{"compound": "C5H7N11O6", "space_group": "P-1", "method": "TM", "remark": "doubtful", "directional harmonic mean hole mass ⟨1/m_h*⟩⁻¹ [m_e]": 5.131}
{"compound": "MoRh2Pt4", "space_group": "C2/m", "method": "DFT (r2SCAN)", "bulk modulus B_0 [GPa]": 280}
{"compound": "CaCd5P4", "space_group": "P-3m1", "method": "PET-OMat-S (machine-learned potential)", "average volume per atom [Å³/atom]": 22.4}
{"compound": "YZnAlGe2", "space_group": "P3m1", "system": "(0001) surface", "method": "DFT (r2SCAN)", "surface energy γ [J/m2]": 0.90}